formula & symmetry & method & volume of the unit cell [Å³] & number of atoms in the cell & volume per atom [Å³] \\
\hline
tau-MnAl & P4/mmm & r2SCAN+rVV10 & 26.68 & 2 & 13.34 \\